* huntite-type erbium aluminium borate (ErAl3(BO3)4): DFT-r2SCAN Cv(50 K) 22 J/(mol K), Cv(100 K) 80 J/(mol K), Cv(200 K) 204 J/(mol K), Cv(298 K) 290 J/(mol K), Cv(600 K) 412 J/(mol K), Cv(1000 K) 462 J/(mol K)
* CaY2O4 (space group Pnma): DFT-r2SCAN Cv(50 K) 20.3 J/(mol K), Cv(100 K) 62.3 J/(mol K), Cv(200 K) 119.7 J/(mol K), Cv(298 K) 144.2 J/(mol K), Cv(600 K) 165.9 J/(mol K), Cv(1000 K) 171.5 J/(mol K)
* Sc3Ni2Os4 (space group I41/amd): r²SCAN, quasi-harmonic to first order, at constant pressure, with the electrons' part, if any r2SCAN-calculated heat capacity Cp at room temperature 218.7 J/(mol K)
* chalcopyrite BeSiP2: harmonic phonons in HSE06 (as a correction to r²SCAN's) ω_upper/ω_lower of the lowest phonon gap (HSE06, 1 if none) 1.14, vibrational zero-point energy (ZPE) with the HSE06 hybrid functional 72.3 meV per atom, vibrational entropy at 298 K (HSE06) 63.6 J/(mol K), harmonic vibrational specific heat Cv at T = 298 K calculated with HSE06 73.6 J/(mol K)
* CoTi2Se4 (space group #12): PBEsol+DMFT linear specific heat coefficient γ 27.468 mJ/(mol K²)
* Ti5AlSb2 (space group #140): DFT-r2SCAN Cv(50 K) 38.4 J/(mol K), Cv(100 K) 104.8 J/(mol K), Cv(200 K) 164.0 J/(mol K), Cv(298 K) 182.4 J/(mol K), Cv(600 K) 195.2 J/(mol K), Cv(1000 K) 197.6 J/(mol K)
* La3CoSn (space group #221): PBEsol+DMFT linear specific heat coefficient γ 9.320 mJ/(mol K²)
* Gd2RuB6 (space group #55): DFT-r2SCAN E_hull 0.0 meV per atom, cohesive energy 6.38 eV/atom, D(EF) 0.07 per eV per atom, Sommerfeld constant without mass enhancement 1.35 mJ/(mol K²), volumetric mass density 8.10 g/cm³
* Ag4Au2Ga (space group #2): DFT-r2SCAN E_hull 50 meV per atom, cohesive energy 3.07 eV/atom, D(EF) 0.29 per eV per atom, Sommerfeld constant without mass enhancement 4.76 mJ/(mol K²), volumetric mass density 12.35 g/cm³, formation energy with SOC -0.048 eV/atom
* La3Co2Zn9 (space group #71): DFT-r2SCAN E_hull 92 meV per atom, cohesive energy 2.70 eV/atom, D(EF) 0.64 per eV per atom, Sommerfeld constant without mass enhancement 21.1 mJ/(mol K²), volumetric mass density 7.11 g/cm³
* ScTi2P (space group #63): DFT-r2SCAN E_hull 51 meV per atom, cohesive energy 5.08 eV/atom, D(EF) 0.62 per eV per atom, Sommerfeld constant without mass enhancement 5.88 mJ/(mol K²), volumetric mass density 4.17 g/cm³
* Sr2Cu2ZrS5 (space group #12): DFT-r2SCAN vib. entropy (50 K) 37 J/(mol K), vib. entropy (100 K) 114 J/(mol K), vib. entropy (200 K) 242 J/(mol K), vib. entropy (298 K) 331 J/(mol K), vib. entropy (600 K) 498 J/(mol K), vib. entropy (1000 K) 624 J/(mol K)
* Cu2MgSnTe4 (space group #82): r²SCAN+rVV10 Cv(50 K) 86.4 J/(mol K), Cv(100 K) 146.4 J/(mol K), Cv(200 K) 182.4 J/(mol K), Cv(298 K) 191.2 J/(mol K), Cv(600 K) 197.6 J/(mol K), Cv(1000 K) 198.4 J/(mol K)
* KPO2NH (space group #148): DFT-r2SCAN vib. entropy (50 K) 9.6 J/(mol K), vib. entropy (100 K) 31.2 J/(mol K), vib. entropy (200 K) 70.8 J/(mol K), vib. entropy (298 K) 102.0 J/(mol K), vib. entropy (600 K) 175.2 J/(mol K), vib. entropy (1000 K) 240.0 J/(mol K)
* GdCoSi2 (space group #63): DFT-r2SCAN E_hull 0.0 meV per atom, cohesive energy 5.24 eV/atom, D(EF) 0.42 per eV per atom, Sommerfeld constant without mass enhancement 3.96 mJ/(mol K²), volumetric mass density 6.92 g/cm³
* HfMoSb4 (space group #8): DFT-r2SCAN E_hull 0.0 meV per atom, cohesive energy 3.93 eV/atom, D(EF) 0.07 per eV per atom, Sommerfeld constant without mass enhancement 1.02 mJ/(mol K²), volumetric mass density 9.12 g/cm³, formation energy with SOC -0.238 eV/atom
* Li2CrF6 (space group #14): r²SCAN+U vib. entropy (50 K) 9.0 J/(mol K), vib. entropy (100 K) 39.6 J/(mol K), vib. entropy (200 K) 114.3 J/(mol K), vib. entropy (298 K) 180.0 J/(mol K), vib. entropy (600 K) 317.7 J/(mol K), vib. entropy (1000 K) 428.4 J/(mol K)
* MoWPt4Co2 (space group #12), 2 + 2 superlattice: PBEsol+DMFT linear specific heat coefficient γ 34.784 mJ/(mol K²)
* (NF3)(CF4) (space group #160): r²SCAN+rVV10, harmonic, at constant volume (remark: relaxed again to a c axis 13% shorter than its try's) molar heat capacity at constant volume at 298 K (harmonic, r²SCAN) 148.5 J/(mol K)
* Ir2NiGe4 (space group C2/m): PBEsol+DMFT linear specific heat coefficient γ 6.160 mJ/(mol K²)
* NiCo3Al2 (space group P4/mmm): PBEsol+DMFT linear specific heat coefficient γ 44.286 mJ/(mol K²)
* 1T-platinum(IV) selenide (PtSe2) (space group #164): r²SCAN+rVV10 E_hull 0.0 meV per atom, cohesive energy 4.28 eV/atom, D(EF) 0.08 per eV per atom, Sommerfeld constant without mass enhancement 0.57 mJ/(mol K²), volumetric mass density 9.23 g/cm³, formation energy with SOC -0.435 eV/atom [experimental value: density = 9.53 g/cm³]
* TiNiGe (space group #129): PBEsol+DMFT linear specific heat coefficient γ 4.809 mJ/(mol K²)
* Y5Rh2In (space group #140): DFT-r2SCAN E_hull 17 meV per atom, cohesive energy 4.91 eV/atom, D(EF) 0.84 per eV per atom, Sommerfeld constant without mass enhancement 15.92 mJ/(mol K²), volumetric mass density 6.20 g/cm³
* Y4In5S13 (space group #55): DFT-r2SCAN E_hull 54 meV per atom, cohesive energy 4.49 eV/atom, D(EF) 0.15 per eV per atom, Sommerfeld constant without mass enhancement 7.9 mJ/(mol K²), volumetric mass density 4.56 g/cm³
* Mg3CuAu2 (space group #65): DFT-r2SCAN E_hull 41 meV per atom, cohesive energy 3.07 eV/atom, D(EF) 0.28 per eV per atom, Sommerfeld constant without mass enhancement 3.96 mJ/(mol K²), volumetric mass density 8.75 g/cm³, formation energy with SOC -0.434 eV/atom
* LaVSb3 (space group Pbcm): r²SCAN+rVV10 E_hull 0.0 meV per atom, cohesive energy 4.25 eV/atom, D(EF) 0.40 per eV per atom, Sommerfeld constant without mass enhancement 4.70 mJ/(mol K²), volumetric mass density 7.13 g/cm³, formation energy with SOC -0.742 eV/atom
* ScMo2In4 (space group I4/mmm): PBEsol+DMFT linear specific heat coefficient γ 12.005 mJ/(mol K²)
* HfZrV2S8 (space group #12), two-dimensional crystal, 1 layer: PBEsol+DMFT linear specific heat coefficient γ 54.17 mJ/(mol K²)
* TiWCSi (space group #160): PBEsol+DMFT linear specific heat coefficient γ 7.668 mJ/(mol K²)
* Ba2SrIr (space group Immm): r²SCAN+rVV10 E_hull 30 meV per atom, cohesive energy 3.67 eV/atom, D(EF) 0.67 per eV per atom, Sommerfeld constant without mass enhancement 6.32 mJ/(mol K²), volumetric mass density 5.09 g/cm³, formation energy with SOC -0.133 eV/atom
* Ti2Pt9Au (space group #123): DFT-r2SCAN E_hull 1 meV per atom, cohesive energy 5.98 eV/atom, D(EF) 0.70 per eV per atom, Sommerfeld constant without mass enhancement 19.9 mJ/(mol K²), volumetric mass density 18.52 g/cm³, formation energy with SOC -0.630 eV/atom